Calculated properties

Compound, Space group, Theory, Result
NaY2SbO6, R3, r2SCAN, nearest neighbours (Sb–O) 1.99 Å; nearest neighbours (Y–O) 2.20 Å; nearest neighbours (Na–O) 2.27 Å
MoPdPt intermetallic, Pmmm, r2SCAN, nearest neighbours (Pd–Pd) 2.69 Å; nearest neighbours (Pt–Pt) 2.74 Å; nearest neighbours (Mo–Mo) 2.75 Å
NiAu5Zn4 intermetallic, P4/mmm, r2SCAN, nearest neighbours (Ni–Au) 2.65 Å; nearest neighbours (Au–Zn) 2.68 Å
SrMg3In4 intermetallic, P4/mmm, r2SCAN, nearest neighbours (Mg–In) 3.08 Å; nearest neighbours (Sr–In) 3.34 Å
bismuth americium oxide Bi6AmO12, R-3, r2SCAN, nearest neighbours (Am–O) 2.09 Å; nearest neighbours (Bi–O) 2.16 Å
Sc2PtAs, Amm2, r2SCAN, nearest neighbours (Sc–Pt) 2.68 Å; nearest neighbours (Pt–As) 2.71 Å
C19H16FN3O, P-1, r2SCAN+rVV10, nearest neighbours (C–H) 1.08 Å; nearest neighbours (C–O) 1.24 Å; nearest neighbours (N–N) 1.29 Å; nearest neighbours (C–F) 1.34 Å; nearest neighbours (C–C) 1.35 Å; nearest neighbours (C–N) 1.35 Å
Tl2GeTe3, Pnma, r2SCAN+rVV10, nearest neighbours (Ge–Te) 2.59 Å; nearest neighbours (Tl–Te) 3.25 Å
rubidium lithium protactinium sulfide RbLiPa2S5, I4/mcm, r2SCAN, nearest neighbours (Li–S) 2.40 Å; nearest neighbours (Pa–S) 2.72 Å; nearest neighbours (Rb–S) 3.45 Å
K3MoO4F, Pnma, r2SCAN, nearest neighbours (Mo–O) 1.77 Å; nearest neighbours (K–F) 2.59 Å
Ca2Y2Rh3, R-3m, r2SCAN, nearest neighbours (Y–Rh) 2.86 Å; nearest neighbours (Ca–Rh) 3.03 Å
thallium neptunium plutonium sulfide Tl2NpPu2S6, C2/m, r2SCAN+rVV10, nearest neighbours (Np–S) 2.70 Å; nearest neighbours (Pu–S) 2.77 Å; nearest neighbours (Tl–S) 3.22 Å
Sc3ZrSb4, Cmmm, r2SCAN+rVV10, nearest neighbours (Sc–Sb) 2.92 Å; nearest neighbours (Zr–Sb) 2.93 Å
Sc4AsTe3, I4/mmm, r2SCAN, nearest neighbours (Sc–As) 2.61 Å; nearest neighbours (Sc–Te) 2.88 Å
strontium iridium platinum arsenide Sr2Ir3PtAs4, P-4m2, r2SCAN, nearest neighbours (Ir–As) 2.47 Å; nearest neighbours (Pt–As) 2.58 Å; nearest neighbours (Sr–As) 3.25 Å
TaPd6Ag, P4/mmm, r2SCAN, nearest neighbours (Pd–Pd) 2.73 Å; nearest neighbours (Ta–Pd) 2.73 Å; nearest neighbours (Pd–Ag) 2.79 Å
ScNb2Mn9, C2/m, r2SCAN, nearest neighbours (Mn–Mn) 2.42 Å; nearest neighbours (Nb–Mn) 2.83 Å; nearest neighbours (Sc–Mn) 2.90 Å
Na2YbMoO4(PO4), Ibca, r2SCAN, nearest neighbours (P–O) 1.53 Å; nearest neighbours (Mo–O) 1.75 Å; nearest neighbours (Yb–O) 2.24 Å; nearest neighbours (Na–O) 2.28 Å
Sr3Cu4As4, P-3m1, r2SCAN, nearest neighbours (Cu–As) 2.40 Å; nearest neighbours (Sr–As) 3.11 Å
K3NaBe2F8, P-3m1, r2SCAN, nearest neighbours (Be–F) 1.51 Å; nearest neighbours (Na–F) 2.23 Å; nearest neighbours (K–F) 2.51 Å
indium zirconium sulfide In3ZrS6, P2_1/m, r2SCAN, nearest neighbours (In–S) 2.43 Å; nearest neighbours (Zr–S) 2.68 Å
magnesium chromium boride MgCrB4, Pbam, r2SCAN, nearest neighbours (B–B) 1.71 Å; nearest neighbours (Cr–B) 2.22 Å; nearest neighbours (Mg–B) 2.51 Å
CuS2BrO8, C2/m, r2SCAN+rVV10, nearest neighbours (S–O) 1.43 Å; nearest neighbours (Cu–O) 1.93 Å; nearest neighbours (Br–O) 1.97 Å
sodium actinium scandium telluride Na3AcSc2Te6, C2/m, r2SCAN+rVV10, nearest neighbours (Sc–Te) 2.96 Å; nearest neighbours (Na–Te) 3.07 Å; nearest neighbours (Ac–Te) 3.26 Å
sodium lithium neptunium selenide Na2LiNp3Se6, C2/m, r2SCAN+rVV10, nearest neighbours (Np–Se) 2.93 Å; nearest neighbours (Li–Se) 2.95 Å; nearest neighbours (Na–Se) 2.99 Å
OsO2F3, P2_1/c, r2SCAN+rVV10, nearest neighbours (Os–O) 1.65 Å; nearest neighbours (Os–F) 1.86 Å
calcium copper silicide Ca2Cu5Si3, Ibam, r2SCAN, nearest neighbours (Cu–Si) 2.34 Å; nearest neighbours (Ca–Cu) 2.95 Å
cesium lanthanum cobalt oxide CsLaCoO4, P2_1/m, r2SCAN+U, nearest neighbours (Co–O) 1.77 Å; nearest neighbours (La–O) 2.42 Å; nearest neighbours (Cs–O) 2.94 Å
C10H10CoF6O5, P-1, r2SCAN+rVV10, nearest neighbours (H–O) 0.97 Å; nearest neighbours (H–C) 1.08 Å; nearest neighbours (C–O) 1.25 Å; nearest neighbours (C–F) 1.34 Å; nearest neighbours (Co–O) 2.01 Å
Sr2Pt4CuAs3, P-4m2, r2SCAN, nearest neighbours (Pt–As) 2.47 Å; nearest neighbours (Pt–Cu) 2.51 Å; nearest neighbours (Sr–Cu) 3.28 Å
C12H4Cl8CrN2, C2/c, r2SCAN+rVV10, nearest neighbours (C–H) 1.08 Å; nearest neighbours (C–N) 1.35 Å; nearest neighbours (C–C) 1.38 Å; nearest neighbours (Cr–N) 1.63 Å; nearest neighbours (C–Cl) 1.71 Å; nearest neighbours (Cr–Cl) 2.15 Å
silver manganese chromium selenide AgMnCr4Se8, F-43m, r2SCAN, nearest neighbours (Mn–Se) 2.50 Å; nearest neighbours (Cr–Se) 2.51 Å; nearest neighbours (Ag–Se) 2.55 Å